With r2SCAN meta-GGA, we obtain for hexagonal Zr4AuC2As (P-6m2, no. 187) a ΔHf of -0.95 eV atom⁻¹.
With r2SCAN+rVV10, we obtain for a random alloy of MoSe0.75S1.25 (P63/mmc) a ΔHf of -0.90 eV atom⁻¹.
With AM05, we obtain for orthorhombic CrB a ΔHf of -0.60 eV atom⁻¹. In the lab, CrB (Cmcm) shows a formation enthalpy of -75.3 kJ/mol (298.15 K).
Calculations on rhombohedral Sb2Te3 with BEEF-vdW yield a ΔHf of -0.11 eV atom⁻¹. When it is measured, the formation enthalpy is -56.5 kJ/mol (rhombohedral, 298 K).